First-principles data

## Bi3SbTe6 (Cm)
rVV10 results
unit cell volume: 728.4 Å³
number of formula units Z: 2
volume per atom: 36.42 Å³

## Cd6SeTe5 (P3m1)
PET-OMat-S (machine-learned potential) results
unit cell volume: 423.0 Å³
number of formula units Z: 1

## Tl2ErCl5 (Pnma)
r2SCAN+rVV10 results
unit cell volume: 855.4 Å³
number of atoms in the cell: 32

## rubidium lithium lutetium oxide Rb2Li2Lu2O5 (P3m1)
r2SCANh results
unit cell volume (11 atoms): 157.6 Å³
volume per atom: 14.33 Å³

## cesium nitride CsN2 (I4/mmm)
PET-OMAD-S (machine-learned potential) results
unit cell volume (Z = 2): 152.3 Å³
volume per atom: 25.39 Å³

## thallium iron chloride Tl3FeCl5 (I4/mcm)
r²SCAN results
unit cell volume (36 atoms): 1023 Å³

## strontium rhenium oxide Sr3ReO6 (P2_1/c)
r²SCAN results
unit cell volume: 293.4 Å³
number of atoms in the cell: 20
volume per atom: 14.67 Å³

## Ba-In-Ga compound Ba8In2Ga (C2/m)
r²SCAN results
unit cell volume (Z = 2): 1009 Å³

## Zn2SSe (Pmc2_1)
Stillinger-Weber (force field) results
unit cell volume: 171.8 Å³
number of formula units Z: 2
volume per atom: 21.48 Å³

## potassium cadmium phosphide K4CdP2 (R-3m)
PBEsol results
unit cell volume (hexagonal axes, 21 atoms): 736.3 Å³

## GaBaGeH (P3m1)
PBE+D3 results
unit cell volume (Z = 1): 86.70 Å³
volume per atom: 21.67 Å³

## TlO3Br (R3m)
r²SCAN results
unit cell volume (hexagonal axes): 266.6 Å³
number of atoms in the cell: 15
volume per atom: 17.77 Å³

## orthorhombic sodium perchlorate (Cmcm)
r2SCAN0 results
unit cell volume: 311.8 Å³
number of atoms in the cell: 24

## beryllium telluride (BeTe) (R-3m)
PET-MAD-S 1.6+D3(BJ) (machine-learned potential) results
unit cell volume (hexagonal axes, 12 atoms): 279.9 Å³

## indium tungsten oxide In6WO12 (R-3)
SCAN results
unit cell volume (hexagonal axes, Z = 3): 701.8 Å³
volume per atom: 12.31 Å³

## Ba2IrNiO6 (Fm-3m)
CHGNet 0.3.0 (machine-learned potential) results
unit cell volume: 544.3 Å³
number of formula units Z: 4
volume per atom: 13.61 Å³

## calcium tantalum nitride CaTaN2 (Fd-3m)
r²SCAN results
unit cell volume: 766.7 Å³
number of atoms in the cell: 64

## barium calcium tin oxide BaCaSn2O6 (P4/mmm)
rigid-ion Morse (force field) results
unit cell volume (10 atoms): 134.9 Å³

## HfZr4SiN2 (P-6m2)
r2SCAN+rVV10 results
unit cell volume: 132.3 Å³
number of formula units Z: 1
volume per atom: 16.54 Å³

## magnesium cadmium fluoride Mg3CdF8 (P2/m)
PBE results
unit cell volume: 305.6 Å³
number of formula units Z: 2
volume per atom: 12.74 Å³

## β-magnesium arsenide
PBE results
unit cell volume: 108.0 Å³
number of formula units Z: 1
volume per atom: 21.60 Å³

## SnSe (P-6m2)
HSE06 results
unit cell volume: 54.32 Å³
number of formula units Z: 1

## GaMg2SbO6 (R3)
HSEsol results
unit cell volume (hexagonal axes): 308.7 Å³
number of atoms in the cell: 30

## Sn4SbAs2 (C2)
PBEsol results
unit cell volume: 411.3 Å³
number of atoms in the cell: 14

## indium gallium aluminum arsenide In3Ga2AlAs6 (C222)
WC results
unit cell volume: 617.7 Å³
number of formula units Z: 2
volume per atom: 25.74 Å³

## hafnium disulfide (HfS2) (R-3m)
rev-vdW-DF2 results
unit cell volume (hexagonal axes): 202.8 Å³
number of formula units Z: 3

## magnesium cobalt telluride MgCoTe3 (R-3)
r2SCAN+rVV10 results
unit cell volume (hexagonal axes): 729.0 Å³
number of formula units Z: 6
volume per atom: 24.30 Å³

## Zn3Cd3S2Te4 (P3m1)
MACE-MPA-0 (machine-learned potential) results
unit cell volume: 358.0 Å³
number of formula units Z: 1

## cerium monosilicide (CeSi) (Pnma)
AM05 results
unit cell volume (Z = 4): 178.0 Å³

## Ti2SeS2 (Fddd)
r2SCAN+rVV10 results
unit cell volume (80 atoms): 1467 Å³
volume per atom: 18.34 Å³

## CaYTeSe (Cm)
MACE-MPA-0 (machine-learned potential) results
unit cell volume (8 atoms): 221.6 Å³

## potassium lanthanum ruthenium oxide KLaRu2O6 (I-42m)
r²SCAN results
unit cell volume: 242.7 Å³
number of atoms in the cell: 20